Task: estimate the r²SCAN result for Rh5Cu2 in Immm.
Answer: longest distance from Rh to its first shell of neighbours 2.685 Å